{"compound": "chromium selenide Cr2Se9", "space_group": "C2/c", "method": "r²SCAN+rVV10", "me* (7° from [10−1]) [mₑ]": 2.0, "electron effective mass me* along the b direction [mₑ]": 4.7, "me* (20° from [101]) [mₑ]": 6.2}
{"compound": "rubidium lanthanum fluoride Rb3LaF6", "space_group": "C2/m", "method": "r2SCAN", "electron effective mass at 7° from the normal to the bc plane [mₑ]": 0.54, "electron effective mass me* along the b direction [mₑ]": 0.56, "electron effective mass along a direction 7° from [001] [mₑ]": 0.61}
{"compound": "YOF", "space_group": "Fddd", "method": "r2SCAN", "effective electron mass in the a direction [mₑ]": 0.55, "electron effective mass me* along the c direction [mₑ]": 0.60, "electron effective mass me* along the b direction [mₑ]": 0.61}
{"compound": "C26H24CoN10O4S4", "space_group": "P-1", "method": "r²SCAN+rVV10", "me* (11° from [110]) [mₑ]": 5.1, "me* (18° from [011]) [mₑ]": 18, "me* (23° from [1−11]) [mₑ]": 39}
{"compound": "silver niobium oxide Ag3NbO4", "space_group": "Pmn2_1", "method": "r2SCAN", "effective electron mass in the a direction [mₑ]": 1.1, "electron effective mass me* along the c direction [mₑ]": 1.5, "electron effective mass me* along the b direction [mₑ]": 2.2}
{"compound": "LaPaGe2O8", "space_group": "I-4m2", "method": "r2SCAN", "electron effective mass me* along the c direction [mₑ]": 15}
{"compound": "KPtAgH6", "space_group": "P312", "method": "r2SCAN", "conduction-band effective mass parallel to the ab plane [mₑ]": 0.86, "electron effective mass me* along the c direction [mₑ]": 0.72}
{"compound": "BaHfWN4", "space_group": "P21/m", "method": "r2SCAN", "electron effective mass me* along the b direction [mₑ]": 0.76, "me* (7° from [10−1]) [mₑ]": 2.1, "me* (22° from [101]) [mₑ]": 5.8}
{"compound": "CdSbSe2Cl", "space_group": "C2/m", "method": "r²SCAN+rVV10", "electron effective mass me* along the b direction [mₑ]": 0.15, "electron effective mass me* along the c direction [mₑ]": 0.40, "effective mass of electrons normal to the (100) plane [mₑ]": 0.96}
{"compound": "C25H28N2O12S2", "space_group": "P1", "method": "r²SCAN+rVV10", "effective mass mn* for electrons 2° away from the a axis [mₑ]": 6.3, "electron effective mass m* along a direction tilted 3° from the reciprocal axis b* [mₑ]": 50}
{"compound": "Li9Mg3(PO4)4F3", "space_group": "P6_3", "method": "r2SCAN", "conduction-band effective mass parallel to the ab plane [mₑ]": 0.62, "electron effective mass me* along the c direction [mₑ]": 0.58}
{"compound": "Y6C3SeS2", "space_group": "C2/m", "method": "r2SCAN", "me* (18° from [10−1]) [mₑ]": 0.24, "electron mass transverse to that direction [mₑ]": 0.18}
{"compound": "TlNb(AsO4)2", "space_group": "P-3m1", "method": "r2SCAN", "conduction-band effective mass parallel to the ab plane [mₑ]": 0.75}
{"compound": "thallium yttrium uranium selenide Tl3Y2USe6", "space_group": "C2/m", "method": "r²SCAN+rVV10", "effective electron mass in the a direction [mₑ]": 0.67, "electron effective mass me* along the b direction [mₑ]": 0.70, "effective electron mass along c* [mₑ]": 5.4}
{"compound": "Rb2Al2V2O9", "space_group": "P-1", "method": "r2SCAN", "effective mass mn* for electrons 2° away from the a axis [mₑ]": 2.8, "electron effective mass along a direction 20° from the reciprocal axis c* [mₑ]": 36}
{"compound": "TiSb3(PO4)6", "space_group": "R3", "method": "r²SCAN+U", "conduction-band effective mass parallel to the ab plane [mₑ]": 3.3, "electron effective mass me* along the c direction [mₑ]": 6.8}